First-principles data

Cu₃S₂Se₂V (Cmm2) by PET-MAD-S 1.6 (machine-learned potential) => volume of the unit cell 333.0 Å³, number of atoms in the cell 16, volume per atom 20.81 Å³
Al₂PtTi (P4/mmm) by PBEsol => volume of the conventional unit cell 60.18 Å³, number of formula units Z 1, volume per atom 15.05 Å³
AsIn₂P (P-4m2) by PET-OMAD-S+D3(BJ) (machine-learned potential) => volume of the unit cell 104.0 Å³, number of formula units Z 1, volume per atom 25.99 Å³
Cd₄HgMgS₃Se₃ (Cm) by r²SCAN => unit cell volume (Z = 2) 643.0 Å³, volume per atom 26.79 Å³
Al₂CoNb₄Ni₅ (Amm2) by r²SCAN+rVV10 => cell volume V 315.5 Å³, number of formula units Z 2
Ba2NiSb2 (Ibam) by r²SCAN+rVV10 => unit-cell volume (Z = 4) 670.2 Å³
GeMgO₃ (C2/c) by optB88-vdW => volume of the unit cell 491.6 Å³, number of atoms in the cell 40
Ce₅NO₄ (I4/m) by r²SCAN => conventional cell volume (20 atoms) 318.6 Å³
GeS₅Sn₄ (I4) by SevenNet-l3i5 (machine-learned potential) => cell volume V 489.1 Å³, number of formula units Z 2, volume per atom 24.46 Å³
TiV (P2₁/m) by PBEsol => cell volume V (Z = 2) 58.77 Å³, volume per atom 14.69 Å³
Br₈PbRb₆ (R-3) by r²SCAN+rVV10 => cell volume V (hexagonal axes, 45 atoms) 1719 Å³
LaCuS2 (Pmma) by HSE06 => unit cell volume (Z = 2) 197.9 Å³, volume per atom 24.74 Å³
Al₄FeGa₂Y₂ (I4/mmm) by HSE06 (remark: doubtful) => volume of the unit cell (Z = 2) 333.6 Å³
W3Re (P2/m) by PET-MAD-S 1.6 (machine-learned potential) => cell volume (Z = 1) 62.42 Å³
TlHfSe2Cl (P21/m) by r²SCAN+rVV10 => unit cell volume (10 atoms) 277.0 Å³
GeO₈SnZr₂ (Cmm2) by LDA => unit-cell volume (24 atoms) 273.4 Å³
CeO₄Th (P6₃mc) by r²SCAN+rVV10 => unit cell volume (36 atoms) 501.1 Å³
Al₄As₃P (Pmm2) by PBEsol => unit cell volume 178.6 Å³, number of formula units Z 1
CrFe₃KO₇ (P3) by r²SCAN => volume of the unit cell 155.8 Å³, number of atoms in the cell 12, volume per atom 12.98 Å³
AsGe₃P₂ (C2/m) by r²SCAN+D4 => unit-cell volume (24 atoms) 537.6 Å³
BiInS₆Sb₂ (Imm2) by PBEsol => unit cell volume (Z = 2) 450.6 Å³, volume per atom 22.53 Å³
TaW (P4/nmm) by PET-OMAD-S (machine-learned potential) => unit cell volume (4 atoms) 66.47 Å³
AlAsIn₂P₂ (P3m1) by GFN1-xTB (tight binding) => volume of the conventional unit cell (Z = 1) 148.7 Å³
CaSn2S3 (I4/mmm) by r²SCAN => cell volume 291.0 Å³, number of formula units Z 2
Ge2N2S (I4/mmm) by PBEsol => conventional cell volume (10 atoms) 158.1 Å³
AgOPt₃ (P2/m) by r²SCAN => cell volume (Z = 16) 1170 Å³
InN₂Sc (P4/mmm) by PBE => unit-cell volume (4 atoms) 49.85 Å³, volume per atom 12.46 Å³
CuInNi₂Sn₄ (P-3m1) by SevenNet-l3i5 (machine-learned potential) => volume of the unit cell (8 atoms) 162.7 Å³, volume per atom 20.33 Å³
Hf2Zr2C3N (R3m) by MACE-MPA-0 (machine-learned potential) => cell volume V (hexagonal axes) 302.9 Å³, number of atoms in the cell 24
Hf₁₀RuSb₅ (I422) by r²SCAN => cell volume (32 atoms) 672.6 Å³
CsGa₄Sb₂Si₈Zr₁₄ (Immm) by r²SCAN => unit cell volume (58 atoms) 1165 Å³
O₄SiSn (I4₁md) by PBEsol => unit cell volume 241.0 Å³, number of formula units Z 4, volume per atom 10.04 Å³